Simulation summary

Calculations on holes in ZrOS in P213 with HSE06 + spin-orbit coupling yield a Seebeck coefficient at 300 K and a carrier concentration of 1e+18 cm⁻³ of 546 μV/K, a Seebeck coefficient at 300 K and a carrier concentration of 1e+19 cm⁻³ of 350 μV/K, a Seebeck coefficient at 300 K and a carrier concentration of 1e+20 cm⁻³ of 169 μV/K and a Seebeck coefficient at 300 K and a carrier concentration of 1e+21 cm⁻³ of 66 μV/K.
With HSE06 + spin-orbit coupling, we obtain for electron carriers in As2Se2S in C2/m a highest power factor normalised by the relaxation time at 300 K of 8.1 ×10¹⁰ W/(m K² s), a highest power factor normalised by the relaxation time at 600 K of 19 ×10¹⁰ W/(m K² s) and a highest power factor normalised by the relaxation time at 900 K of 36 ×10¹⁰ W/(m K² s).
With DFT (PBEsol), we obtain for AuMnSb in P4/nmm (remark: not the ground state) a lowest ω_opt(Γ) (< 0 if imaginary) of -63.28 cm^-1.
Calculations on C9H10BrIO in P-1 with r2SCAN+rVV10 yield an unsigned quadrupole coupling constant (QCC) of I of 2280 MHz, a maximum iodine nuclear quadrupole resonance (NQR) frequency of 642 MHz, a zz component of the Br electric-field-gradient tensor in its principal axis system of 40.6 ×10²¹ V/m², an EFG asymmetry (Br) of 0.17, an unsigned quadrupole coupling constant (QCC) of Br of 303 MHz and a maximum bromine nuclear quadrupole resonance (NQR) frequency of 152 MHz.
With r2SCAN+rVV10, we obtain for a-Ge49Te51 (remark: a learned potential made the glass; this method failed its lab check; its conductivities tend to be low) a thermal conductivity (Allen-Feldman, 300 K) of 0.177 W/(m·K) and a thermal diffusivity κ/(ρc) at 300 K of 0.133 mm²/s.
Calculations on Y3Mg3PdGa2 in P-62m with r2SCAN meta-GGA yield a C11 of 114 GPa, a C12 of 36.7 GPa, a C13 of 52.1 GPa, a C33 of 104 GPa and a C44 of 58.8 GPa.
Calculations on Tl2Ca3Br8 in C2/m with r2SCAN+rVV10 yield a distance between the nearest calcium and bromine atoms of 2.85 angstrom and a distance between the nearest thallium and bromine atoms of 3.23 angstrom.
Calculations on a TaMnGe(0001) slab in P-62m (Ta3Ge termination above Mn3Ge2) with r2SCAN meta-GGA yield a work function of 4.35 eV.